With r²SCAN+rVV10, we obtain for hexagonal Ta2GaC(0001)/triclinic HfZrO4(001) [baddeleyite (001)] (remark: this method failed a lab check: work of separation) a work of separation (WoS) of 2.68 J m-2.
Calculations on tetragonal Ba2CaWO6(001)/cubic Ge(110), fit 4 with r²SCAN+rVV10 yield a work of separation (WoS) of 1.04 J m-2, a shortest distance across the interface of 1.87 Å and an interface dipole barrier of -3.02 eV.
With r²SCAN+rVV10, we obtain for C2/c CaAl4O7(100) on Ibam SiSe2(110) a work of separation (WoS) of 0.29 J m-2, a shortest distance across the interface of 2.99 Å and an interface dipole barrier of 0.60 eV.
Calculations on cubic RbI(110)/orthorhombic Sr2PdO3(001) with r²SCAN+rVV10 yield a work of separation (WoS) of 0.295 J m-2, a shortest distance across the interface of 2.83 Å and an interface dipole barrier of 0.303 eV.
With r²SCAN+rVV10, we obtain for hexagonal perovskite Ba5Nb4O15(0001)/orthorhombic RuSb2(010) a work of separation (WoS) of 0.30 J m-2, a shortest distance across the interface of 3.30 Å and an interface dipole barrier of -0.72 eV.
With r²SCAN+rVV10, we obtain for rhombohedral Ge4As2Te7(0001)/α-Cr2O3(0001) a work of separation (WoS) of 0.57 J m-2 and a shortest distance across the interface of 2.72 Å.
Calculations on the Cu(001)–TaN-terminated tungsten carbide-structured TaN(10−11) interface with r²SCAN+rVV10 yield an interfacial cleavage energy of 2.79 J m-2, a work of adhesion (lesser of the work of separation and twice the metal surface energy) of 2.79 J m-2, a wetting angle of 68 degrees and an interface distance d_int of 2.00 Å.
Calculations on R-3m Ti5Al2C3(0001) on P31c Ge3N4(10-10) with r²SCAN+rVV10 (remark: this method failed a lab check: work of separation) yield a work of separation (WoS) of 3.98 J m-2.
Calculations on cubic LaPt2(100)/hexagonal Pt2Ge(10-10) with r²SCAN+rVV10 yield a work of separation (WoS) of 3.36 J m-2, a shortest distance across the interface of 2.36 Å and a ΔΦ (film relative to the substrate) of -2.63 eV.
Calculations on the In(101)–LiTaO3(10−10) interface with r²SCAN+rVV10 (remark: this method failed a lab check: a work of adhesion's change between two substrates) yield an interfacial cleavage energy of 0.46 J m-2, a work of adhesion (lesser of the work of separation and twice the metal surface energy) of 0.46 J m-2 and a wetting angle of 97 degrees.
With r²SCAN+rVV10, we obtain for C49 ZrSi2(010)/orthorhombic AlGaN2(100) [wurtzite (11-20)] (remark: this method failed a lab check: work of separation) a work of separation (WoS) of 3.16 J m-2.
With r²SCAN+rVV10, we obtain for Fd-3m LuRh2(110) on Pnnm FeAs2(010) (remark: this method failed a lab check: work of separation) a work of separation (WoS) of 2.71 J m-2.
With r²SCAN+rVV10, we obtain for Fm-3m YP(100) on F-43m BAs(110) (remark: this method failed a lab check: work of separation) a work of separation (WoS) of 0.556 J m-2.
With r²SCAN+rVV10, we obtain for Pm-3m Ba3SnO(110) on Fd-3m TiW(110) [bcc (110)] a work of separation (WoS) of 1.26 J m-2, a shortest distance across the interface of 2.81 Å and a ΔΦ (film relative to the substrate) of -2.89 eV.
Calculations on hcp Tl(10-10)/tetragonal Ta5Si3(211) with r²SCAN+rVV10 yield a work of separation (WoS) of 1.87 J m-2, a shortest distance across the interface of 2.76 Å and a ΔΦ (film relative to the substrate) of -0.792 eV.
With r²SCAN+rVV10, we obtain for trigonal BeF2(10-10)/rhombohedral AlF3(01-12) a work of separation (WoS) of 2.08 J m-2, a shortest distance across the interface of 1.55 Å and an interface dipole barrier of -1.10 eV.
Calculations on the Sb(0001)–WC-terminated W2C(110) interface with r²SCAN+rVV10 yield an interfacial cleavage energy of 1.46 J m-2, a wetting angle of 0 degrees and an interface distance d_int of 2.23 Å.
Calculations on Cmcm Ta3N5(001) on Pnma Sr2Si(001) with r²SCAN+rVV10 yield a work of separation (WoS) of 1.89 J m-2, a shortest distance across the interface of 1.99 Å and an interface dipole barrier of 0.41 eV.
Calculations on I41/amd SrCu2O2(100) on F-43m AlAs(110) with r²SCAN+rVV10 yield a work of separation (WoS) of 1.15 J m-2, a shortest distance across the interface of 1.76 Å and an interface dipole barrier of -1.87 eV.
With r²SCAN+rVV10, we obtain for Fm-3m HfC(100) on F-43m CuI(110) (remark: this method failed a lab check: work of separation) a work of separation (WoS) of 0.873 J m-2.
With r²SCAN+rVV10, we obtain for antiperovskite Ti3AlN(100)/hexagonal Ru(10-10) a work of separation (WoS) of 4.70 J m-2, a shortest distance across the interface of 2.35 Å and a ΔΦ (film relative to the substrate) of -0.799 eV.
Calculations on tetragonal Ba2ZnN2(110)/wurtzite-derived Zn2PN3(100) with r²SCAN+rVV10 yield a work of separation (WoS) of 1.36 J m-2, a shortest distance across the interface of 1.99 Å and an interface dipole barrier of -1.81 eV.
With r²SCAN+rVV10, we obtain for tetragonal TaTe4(100)/tetragonal NbTe4(100) a work of separation (WoS) of 0.540 J m-2, a shortest distance across the interface of 2.96 Å and a ΔΦ (film relative to the substrate) of 0.0324 eV.
Calculations on hexagonal WSe2(0001)/hexagonal InGaO3(0001) with r²SCAN+rVV10 yield a work of separation (WoS) of 0.30 J m-2, a shortest distance across the interface of 3.20 Å and an interface dipole barrier of -0.19 eV.
With r²SCAN+rVV10, we obtain for Rh(111) on Si-ended CoSi(111) (FeSi structure) (remark: this method failed its lab check) an interfacial cleavage energy of 4.41 J m-2, a work of adhesion (lesser of the work of separation and twice the metal surface energy) of 4.41 J m-2 and a wetting angle of 49 degrees.
With r²SCAN+rVV10, we obtain for the Ni(111)–VC(001) interface an interfacial cleavage energy of 3.40 J m-2, a work of adhesion (lesser of the work of separation and twice the metal surface energy) of 3.40 J m-2, a wetting angle of 68 degrees and an interface distance d_int of 1.72 Å.
Calculations on hexagonal Nb2GaC(0001)/HfO2(010) (Pbca) with r²SCAN+rVV10 (remark: this method failed a lab check: work of separation) yield a work of separation (WoS) of 3.07 J m-2.
With r²SCAN+rVV10, we obtain for 4H SiC(10-10)/TiO2(110) (P4_2/mnm) a work of separation (WoS) of 1.54 J m-2, a shortest distance across the interface of 1.47 Å and an interface dipole barrier of 0.171 eV.
With r²SCAN+rVV10, we obtain for cubic LuRh2(110)/1:2 ordered perovskite Ba3MgNb2O9(11-20) (remark: this method failed a lab check: work of separation) a work of separation (WoS) of 1.68 J m-2.
With r²SCAN+rVV10, we obtain for Pm-3m LaPb3(110) on Fm-3m VN(100) a work of separation (WoS) of 1.23 J m-2, a shortest distance across the interface of 2.46 Å and a ΔΦ (film relative to the substrate) of -0.50 eV.
With r²SCAN+rVV10, we obtain for Au(111) on Sr-ended SrHfO3(101) (orthorhombic perovskite structure) (remark: this method failed a lab check: a work of adhesion's change between two substrates) an interfacial cleavage energy of 0.840 J m-2, a work of adhesion (lesser of the work of separation and twice the metal surface energy) of 0.842 J m-2 and a wetting angle of 108 degrees.
With r²SCAN+rVV10, we obtain for Fm-3m Al(111) on Cmcm ZrSi2(021) a work of separation (WoS) of 2.01 J m-2, a shortest distance across the interface of 2.42 Å and a ΔΦ (film relative to the substrate) of -0.801 eV.